{"compound": "CsMn4AsTe3", "space_group": "Cmcm", "method": "r2SCAN+rVV10", "largest atomic moment [μB]": 4.04, "magnetisation [T]": 0.00, "lead of parallel spins over the best other order [meV per magnetic atom]": -371}